When Na2UF6 [Immm] is calculated with r²SCAN+U, the vibrational entropy (50 K) is 21.6 J/(mol K), the vibrational entropy (100 K) is 73.8 J/(mol K), the vibrational entropy (200 K) is 173.7 J/(mol K), the vibrational entropy (298 K) is 249.3 J/(mol K), the vibrational entropy (600 K) is 396.0 J/(mol K) and the vibrational entropy (1000 K) is 508.5 J/(mol K).